Calculated properties

Calculations on Pd3Ge4 in R-3m with linear response in r2SCAN yield a dimensionless e-ph coupling constant of 1.14.